First-principles data

LiEu2H4 (I4/mmm) by DFT-r2SCAN -> electrons per atom (filled shells, Eu 5d) 1.6, band centre from the Fermi level (filled shells, Eu 5d) -3.45 eV, electrons per atom (filled shells, Eu 4f) 6.9, band centre from the Fermi level (filled shells, Eu 4f) -0.66 eV, electrons per atom (filled shells, H 1s) 1.2, band centre from the Fermi level (filled shells, H 1s) -4.85 eV
EuHgPb (P63mc) by DFT-r2SCAN -> electrons per atom (filled shells, Eu 5d) 1.7, band centre from the Fermi level (filled shells, Eu 5d) -3.20 eV, electrons per atom (filled shells, Eu 4f) 6.9, band centre from the Fermi level (filled shells, Eu 4f) -0.51 eV, electrons per atom (filled shells, Hg 5d) 9.9, band centre from the Fermi level (filled shells, Hg 5d) -7.93 eV
RbNa2Hg2Br7 (Imm2) by r²SCAN+rVV10 -> electrons per atom (filled shells, Rb 4p) 6.0, band centre from the valence band top (filled shells, Rb 4p) -9.64 eV, electrons per atom (filled shells, Hg 5d) 10, band centre from the valence band top (filled shells, Hg 5d) -5.88 eV, electrons per atom (filled shells, Br 4p) 5.6, band centre from the valence band top (filled shells, Br 4p) -1.66 eV
Ca5PbTe6 (C2/m) by r²SCAN+rVV10 -> electrons per atom (filled shells, Pb 6s) 2.0, band centre from the valence band top (filled shells, Pb 6s) -6.96 eV, electrons per atom (filled shells, Pb 6p) 1.8, electrons per atom (filled shells, Te 5s) 1.8, band centre from the valence band top (filled shells, Te 5s) -10.00 eV, electrons per atom (filled shells, Te 5p) 5.2
MgZr8 (I4/mmm) by DFT-r2SCAN -> electrons per atom (filled shells, Zr 4d) 3.2, band centre from the Fermi level (filled shells, Zr 4d) -1.34 eV
MgRh6GeAs3 (P-6m2) by DFT-r2SCAN -> electrons per atom (filled shells, As 4s) 1.6, band centre from the Fermi level (filled shells, As 4s) -12.39 eV, electrons per atom (filled shells, As 4p) 3.5, band centre from the Fermi level (filled shells, As 4p) -4.94 eV
AuZn2Sn (Cm) by DFT-r2SCAN -> electrons per atom (filled shells, Sn 5p) 3.3, band centre from the Fermi level (filled shells, Sn 5p) -3.35 eV
NiRuP (F-43m) by DFT-r2SCAN -> electrons per atom (filled shells, Ni 3d) 8.8, band centre from the Fermi level (filled shells, Ni 3d) -2.27 eV, electrons per atom (filled shells, Ru 4d) 7.4, band centre from the Fermi level (filled shells, Ru 4d) -2.92 eV, electrons per atom (filled shells, P 3p) 3.5, band centre from the Fermi level (filled shells, P 3p) -5.78 eV
YCr6S8 (R-3) by DFT-r2SCAN -> electrons per atom (filled shells, Y 4d) 1.6, electrons per atom (filled shells, Cr 3d) 4.9, band centre from the Fermi level (filled shells, Cr 3d) -2.64 eV, electrons per atom (filled shells, S 3p) 4.7, band centre from the Fermi level (filled shells, S 3p) -4.24 eV
Sc2Mg2Rh (I4/mmm) by DFT-r2SCAN -> electrons per atom (filled shells, Sc 3d) 1.9, band centre from the Fermi level (filled shells, Sc 3d) -2.02 eV, electrons per atom (filled shells, Rh 4d) 8.4, band centre from the Fermi level (filled shells, Rh 4d) -3.14 eV
BaTa12S16 (Cm) by DFT-r2SCAN -> electrons per atom (filled shells, Ba 5p) 6.0, band centre from the Fermi level (filled shells, Ba 5p) -14.87 eV, electrons per atom (filled shells, Ta 5d) 4.1, band centre from the Fermi level (filled shells, Ta 5d) -3.43 eV, electrons per atom (filled shells, S 3p) 4.5, band centre from the Fermi level (filled shells, S 3p) -5.16 eV
Sr6N3H2Cl (P-3m1) by DFT-r2SCAN -> electrons per atom (filled shells, N 2p) 4.9, band centre from the valence band top (filled shells, N 2p) -0.31 eV, electrons per atom (filled shells, H 1s) 1.6, band centre from the valence band top (filled shells, H 1s) -3.03 eV, electrons per atom (filled shells, Cl 3p) 5.7, band centre from the valence band top (filled shells, Cl 3p) -4.85 eV
YCuSnS3 (Cmcm) by DFT-r2SCAN -> electrons per atom (filled shells, S 3p) 4.8, band centre from the valence band top (filled shells, S 3p) -3.15 eV
CaMg2PtAl3Ge2 (Amm2) by DFT-r2SCAN -> electrons per atom (filled shells, Pt 5d) 9.1, band centre from the Fermi level (filled shells, Pt 5d) -4.01 eV, electrons per atom (filled shells, Al 3p) 2.4, band centre from the Fermi level (filled shells, Al 3p) -3.68 eV, electrons per atom (filled shells, Ge 4s) 1.5, band centre from the Fermi level (filled shells, Ge 4s) -8.50 eV
PtNb8S20 (C2/m) by r²SCAN+rVV10 -> electrons per atom (filled shells, Pt 5d) 8.5, band centre from the Fermi level (filled shells, Pt 5d) -3.54 eV, electrons per atom (filled shells, Nb 4d) 4.0, electrons per atom (filled shells, S 3p) 4.3, band centre from the Fermi level (filled shells, S 3p) -3.55 eV
BaYbFe4O7 (P21) by r²SCAN+U -> electrons per atom (filled shells, Fe 3d) 6.1, band centre from the valence band top (filled shells, Fe 3d) -4.56 eV, electrons per atom (filled shells, O 2p) 5.2, band centre from the valence band top (filled shells, O 2p) -4.10 eV
TlCuThTe3 (Cmcm) by r²SCAN+rVV10 -> electrons per atom (filled shells, Tl 6s) 1.9, band centre from the valence band top (filled shells, Tl 6s) -4.78 eV, electrons per atom (filled shells, Tl 6p) 1.0, electrons per atom (filled shells, Cu 3d) 9.8, band centre from the valence band top (filled shells, Cu 3d) -1.97 eV, electrons per atom (filled shells, Th 6d) 2.5
RbKGeSe2S (C2/m) by r²SCAN+rVV10 -> electrons per atom (filled shells, Rb 4p) 6.0, band centre from the valence band top (filled shells, Rb 4p) -10.25 eV, electrons per atom (filled shells, K 3p) 6.0, band centre from the valence band top (filled shells, K 3p) -13.04 eV, electrons per atom (filled shells, Ge 4s) 1.2, band centre from the valence band top (filled shells, Ge 4s) -9.36 eV
Y3Rh8In (R3m) by DFT-r2SCAN -> electrons per atom (filled shells, In 5p) 2.0, band centre from the Fermi level (filled shells, In 5p) -3.40 eV
Y2PdIn8 (P4/mmm) by DFT-r2SCAN -> electrons per atom (filled shells, Y 4d) 2.4, band centre from the Fermi level (filled shells, Y 4d) -2.35 eV, electrons per atom (filled shells, Pd 4d) 9.3, band centre from the Fermi level (filled shells, Pd 4d) -3.77 eV, electrons per atom (filled shells, In 5s) 1.1, band centre from the Fermi level (filled shells, In 5s) -5.74 eV
HfZrO4 (I41/a) by DFT-r2SCAN -> electrons per atom (filled shells, Hf 5d) 1.6, band centre from the valence band top (filled shells, Hf 5d) -3.17 eV, electrons per atom (filled shells, Zr 4d) 1.7, band centre from the valence band top (filled shells, Zr 4d) -3.12 eV, electrons per atom (filled shells, O 2p) 4.9, band centre from the valence band top (filled shells, O 2p) -2.14 eV
LaWN3 (P4mm) by DFT-r2SCAN -> electrons per atom (filled shells, N 2p) 4.0, band centre from the Fermi level (filled shells, N 2p) -3.09 eV
Fe2Pd2Au (C2/m) by DFT-r2SCAN -> electrons per atom (filled shells, Fe 3d) 6.5, band centre from the Fermi level (filled shells, Fe 3d) -3.48 eV, electrons per atom (filled shells, Pd 4d) 9.4, band centre from the Fermi level (filled shells, Pd 4d) -3.23 eV, electrons per atom (filled shells, Au 5d) 9.7, band centre from the Fermi level (filled shells, Au 5d) -5.02 eV
NpAm2N4 (Pbam) by DFT-r2SCAN -> electrons per atom (filled shells, Am 5f) 6.2, band centre from the Fermi level (filled shells, Am 5f) -0.95 eV, electrons per atom (filled shells, N 2p) 3.7, band centre from the Fermi level (filled shells, N 2p) -2.84 eV
LaNiSn2 (Cmcm) by DFT-r2SCAN -> electrons per atom (filled shells, Sn 5s) 1.4, band centre from the Fermi level (filled shells, Sn 5s) -7.75 eV, electrons per atom (filled shells, Sn 5p) 2.8, band centre from the Fermi level (filled shells, Sn 5p) -2.88 eV
Sc12Co6Ge (Im-3) by DFT-r2SCAN -> electrons per atom (filled shells, Sc 3d) 1.9, band centre from the Fermi level (filled shells, Sc 3d) -1.53 eV, electrons per atom (filled shells, Co 3d) 8.0, band centre from the Fermi level (filled shells, Co 3d) -1.93 eV, electrons per atom (filled shells, Ge 4s) 1.5, band centre from the Fermi level (filled shells, Ge 4s) -8.57 eV
Ti12ZnSn3 (Pmmm) by DFT-r2SCAN -> electrons per atom (filled shells, Ti 3d) 3.0, band centre from the Fermi level (filled shells, Ti 3d) -1.27 eV, electrons per atom (filled shells, Zn 3d) 9.9, band centre from the Fermi level (filled shells, Zn 3d) -6.98 eV, electrons per atom (filled shells, Sn 5s) 1.4, band centre from the Fermi level (filled shells, Sn 5s) -8.36 eV
C8H12N2O4 (P-1) by r²SCAN+rVV10 -> electrons per atom (filled shells, C 2p) 2.6, band centre from the valence band top (filled shells, C 2p) -4.73 eV, electrons per atom (filled shells, H 1s) 0.6, band centre from the valence band top (filled shells, H 1s) -5.07 eV, electrons per atom (filled shells, O 2p) 4.7, band centre from the valence band top (filled shells, O 2p) -3.14 eV
Mn2Fe2NiIrGa2 (P-4m2) by DFT-r2SCAN -> electrons per atom (filled shells, Mn 3d) 5.7, band centre from the Fermi level (filled shells, Mn 3d) -2.54 eV, electrons per atom (filled shells, Fe 3d) 6.8, band centre from the Fermi level (filled shells, Fe 3d) -2.09 eV, electrons per atom (filled shells, Ni 3d) 8.8, band centre from the Fermi level (filled shells, Ni 3d) -2.25 eV
PbZnCoF6 (P-31c) by r²SCAN+U -> electrons per atom (filled shells, Pb 6s) 1.9, band centre from the valence band top (filled shells, Pb 6s) -5.27 eV, electrons per atom (filled shells, Pb 6p) 0.6, band centre from the valence band top (filled shells, Pb 6p) -4.45 eV, electrons per atom (filled shells, Zn 3d) 10, band centre from the valence band top (filled shells, Zn 3d) -4.21 eV
Ni5CuGa4 (P4/mmm) by DFT-r2SCAN -> electrons per atom (filled shells, Ni 3d) 8.9, band centre from the Fermi level (filled shells, Ni 3d) -2.09 eV, electrons per atom (filled shells, Cu 3d) 9.7, band centre from the Fermi level (filled shells, Cu 3d) -2.99 eV, electrons per atom (filled shells, Ga 4s) 1.1, band centre from the Fermi level (filled shells, Ga 4s) -7.86 eV
LaSb3Se6 (P21/m) by r²SCAN+rVV10 -> electrons per atom (filled shells, La 5d) 1.8, electrons per atom (filled shells, La 4f) 0.2, band centre from the valence band top (filled shells, La 4f) -1.56 eV, electrons per atom (filled shells, Sb 5s) 1.9, band centre from the valence band top (filled shells, Sb 5s) -8.47 eV, electrons per atom (filled shells, Sb 5p) 2.5